Simulation summary

With r2SCAN+rVV10, harmonic, at constant volume, we obtain for Tb5O4I3Cl4 (space group P3) a harmonic vibrational heat capacity at 298 K calculated with r2SCAN of 355 J/(mol K).